Simulation summary

r²SCAN predicts that Ca2IrPdSn4 (Amm2, #38) has an elastic constant (C44) of 31.6 GPa, an elastic constant (C55) of 32.7 GPa and an elastic constant (C66) of 63.0 GPa.
r²SCAN gives TiMn2Ga3 (Cmmm, #65) an elastic constant (C11) of 183 GPa, an elastic constant (C12) of 50.1 GPa, an elastic constant (C13) of 75.1 GPa, an elastic constant (C22) of 164 GPa, an elastic constant (C23) of 69.3 GPa and an elastic constant (C33) of 168 GPa.
r²SCAN predicts that AgInHfS3 (Cmcm) has an elastic constant (C44) of 19.7 GPa, an elastic constant (C55) of 26.7 GPa and an elastic constant (C66) of 21.5 GPa.
r²SCAN predicts that CoPdAs4 (P2/m) has an elastic constant (C11) of 209 GPa, an elastic constant (C12) of 123 GPa, an elastic constant (C13) of 69.4 GPa, an elastic constant (C22) of 169 GPa, an elastic constant (C23) of 58.0 GPa and an elastic constant (C33) of 305 GPa.